Simulation summary

formula; symmetry; method; remark; result
Cs2PSe5; P-1, triclinic; r2SCAN+rVV10; -; "volume of the conventional unit cell 553.9 Å³; number of formula units Z 2"
CaO6SnSrTi; I-4, tetragonal; rigid-ion Morse (force field); -; "volume of the conventional unit cell 246.2 Å³; number of atoms in the cell 20"
Ga4HgInSe8; P-42m, tetragonal; r²SCAN; -; "volume of the conventional unit cell 373.7 Å³; number of formula units Z 1"
ZrSi (zirconium monosilicide); P63/mmc, hexagonal; PET-MAD-S 1.6 (machine-learned potential); -; volume of the conventional unit cell (Z = 2) 99.26 Å³
CsCl-type RuSc; -; PET-OMATPES (a learned potential that was trained on r2SCAN), at its own relaxed structure and not DFT's; -; "volume of the conventional unit cell 32.72 Å³; number of atoms in the cell 2"
C2NbZr; P4/nmm, tetragonal; r²SCAN; -; "volume of the conventional unit cell 96.88 Å³; number of formula units Z 2"
FeB-type PtY; Pnma, orthorhombic; GGA-PBE; -; volume of the conventional unit cell (Z = 4) 177.4 Å³
Al4Pt3Rh; Im-3m, cubic; GGA-PBEsol; -; "volume of the conventional unit cell (16 atoms) 224.7 Å³; volume per atom 14.05 Å³"
blue gold (AuIn2); -; HSE; -; "volume of the conventional unit cell 285.4 Å³; number of atoms in the cell 12; volume per atom 23.78 Å³"
Sr2AuIn3; Cm; GGA-PBEsol; -; "volume of the conventional unit cell (Z = 2) 326.0 Å³; volume per atom 27.17 Å³"
Mg2Ti3; Cmcm, orthorhombic; r²SCAN; -; "volume of the conventional unit cell 3082 Å³; number of formula units Z 32"
antifluorite lithium telluride; Fm-3m, cubic; PET-MAD-S 1.6 (machine-learned potential); -; volume of the conventional unit cell (Z = 4) 274.0 Å³
Al6CrHf; P4/mmm, tetragonal; r²SCAN; -; "volume of the conventional unit cell (8 atoms) 127.0 Å³; volume per atom 15.87 Å³"
Cs3PSe3; P213; r2SCAN+rVV10; -; volume of the conventional unit cell (28 atoms) 1134 Å³
YRhTe; F-43m; r²SCAN; -; "volume of the conventional unit cell (12 atoms) 275.1 Å³; volume per atom 22.92 Å³"
Ni2P2Th; P4/nmm, tetragonal; r²SCAN; -; "volume of the conventional unit cell (Z = 2) 151.1 Å³; volume per atom 15.11 Å³"
BiTe; P4/mmm; GFN1-xTB (tight binding); -; "volume of the conventional unit cell (2 atoms) 60.09 Å³; volume per atom 30.04 Å³"
O6PbRu2Sr; I-42m, tetragonal; DFT-LDA; doubtful; "volume of the conventional unit cell 235.2 Å³; number of formula units Z 2"
willemite-II Si3N4; I-43d; r²SCAN; -; "volume of the conventional unit cell 267.4 Å³; number of formula units Z 4"
MoO12W3; P1, triclinic; HSE; -; "volume of the conventional unit cell (16 atoms) 219.7 Å³; volume per atom 13.73 Å³"
C2GaSiV4; P-6m2, hexagonal; r²SCAN; -; "volume of the conventional unit cell 91.85 Å³; number of formula units Z 1"
CGaMn2 MAX phase; -; MS1; -; volume of the conventional unit cell (8 atoms) 89.43 Å³
Fe2NiPt; Pmmm, orthorhombic; GGA-PBEsol; -; "volume of the conventional unit cell (Z = 1) 48.60 Å³; volume per atom 12.15 Å³"
Li8NNaSe3; Pm-3m, cubic; r²SCAN; -; volume of the conventional unit cell (13 atoms) 194.6 Å³